First-principles data

- CSi5 (P3m1, trigonal): SevenNet-0 (machine-learned potential) cell volume 98.15 Å³, number of formula units Z 1
- RuAg (P-6m2, hexagonal): PET-OMat-S (machine-learned potential) cell volume 31.24 Å³, number of atoms in the cell 2
- Mo3V2 (R-3m, rhombohedral): DFT-r2SCAN unit cell volume (hexagonal axes, 15 atoms) 219.1 Å³
- CeFeO3 (Pnma): r²SCAN+U cell volume V 241.8 Å³, number of atoms in the cell 20
- Al3GaNi2O8 (P4122, tetragonal): DFT-r2SCAN unit cell volume 528.1 Å³, number of formula units Z 4
- hcp Mg: rSCAN cell volume 44.93 Å³, number of atoms in the cell 2, volume per atom 22.46 Å³
- BeHg2S3 (Cmc21): DFT-HSE06 volume of the unit cell (24 atoms) 509.8 Å³, volume per atom 21.24 Å³
- Al2GaInN3P (Imm2, orthorhombic): PET-OMat-S (machine-learned potential) cell volume V (32 atoms) 458.9 Å³
- PoI2 (C2/m): r²SCAN+rVV10 unit-cell volume 249.8 Å³, number of formula units Z 2, volume per atom 41.63 Å³
- WTi (P3m1, trigonal): EAM (force field) unit cell volume 105.8 Å³, number of formula units Z 3
- InCu2BaS4 (I-42m, tetragonal): DFT-r2SCAN unit cell volume 356.6 Å³, number of atoms in the cell 16
- Li6SeS2 (P-62m): DFT-PBE cell volume V 136.4 Å³, number of formula units Z 1, volume per atom 15.16 Å³
- LiPuF6 (R-3): r²SCAN+U cell volume (hexagonal axes) 330.5 Å³, number of formula units Z 3, volume per atom 13.77 Å³
- Bi2Ba5Sb (Pbam, orthorhombic): r²SCAN+rVV10 unit-cell volume 702.9 Å³, number of formula units Z 2, volume per atom 43.93 Å³
- AlIn4N2Sb3 (R3m, rhombohedral): DFT-r2SCAN unit cell volume (hexagonal axes) 762.6 Å³, number of atoms in the cell 30, volume per atom 25.42 Å³
- La4MgCa5 (P2/m, monoclinic): PET-MAD-S 1.6 (machine-learned potential) cell volume 377.5 Å³, number of atoms in the cell 10
- Co2BeS4 (Fd-3m, cubic): DFT-PBE cell volume V 813.7 Å³, number of atoms in the cell 56, volume per atom 14.53 Å³
- Rh3SrSi2 (P6/mmm, hexagonal): DFT-r2SCAN volume of the unit cell 99.96 Å³, number of formula units Z 1
- Pd2SbAs2P (Pca21): DFT-r2SCAN conventional cell volume (48 atoms) 922.1 Å³
- Sc2SbAsS6 (Pm): r²SCAN+D3(BJ) cell volume (Z = 1) 222.6 Å³
- LiPtGa2 (Fm-3m): DFT-r2SCAN cell volume 227.3 Å³, number of formula units Z 4
- WHfZn2Mg2La2O12 (P2/c, monoclinic): DFT-r2SCAN volume of the unit cell (40 atoms) 474.8 Å³, volume per atom 11.87 Å³
- BeMgAg2Li2Si2S8 (P1, triclinic): r²SCANh conventional cell volume 317.3 Å³, number of atoms in the cell 16
- BeSnB2O6 (R-3, rhombohedral): DFT-r2SCAN volume of the conventional unit cell (hexagonal axes, Z = 3) 254.1 Å³
- GaHfSc2 (P4/mmm, tetragonal): r²SCAN+SOC unit cell volume 83.73 Å³, number of formula units Z 1, volume per atom 20.93 Å³
- theta-Al2O3: SevenNet-0 (machine-learned potential) unit cell volume 192.9 Å³, number of formula units Z 4
- β-CuBr (P63mc, hexagonal): DFT-PBEsol unit cell volume (Z = 2) 87.89 Å³
- Sn2CuLa (Cmcm, orthorhombic): DFT-r2SCAN unit cell volume 391.4 Å³, number of atoms in the cell 16
- AuCaO2 (C2/m, monoclinic): PET-OMAD-S (machine-learned potential) volume of the conventional unit cell 220.1 Å³, number of formula units Z 4
- ordered Mg0.5Zn0.5O (Pmc21, orthorhombic): DFT-PBEsol conventional cell volume 94.62 Å³, number of atoms in the cell 8
- zinc-blende SiC: DFT-PBE volume of the unit cell (Z = 4) 84.00 Å³, volume per atom 10.50 Å³
- HfSiO4 (I41/amd): r²SCAN+rVV10 volume of the unit cell (24 atoms) 257.0 Å³